First-principles data

Crystal & Space group & Method & Magnetic moment per formula unit [μB] \\
\hline
CuAlO$_2$ & No. 119 & DFT (r2SCAN) & 0.00 \\
CsInTe$_2$ & No. 140 & DFT (r2SCAN) & 0.00 \\
MoAu$_3$P$_2$ & No. 187 & r2SCAN+rVV10 & 0.00 \\
Ti$_2$NbGaB$_4$ & No. 156 & DFT-PBE & 0.00 \\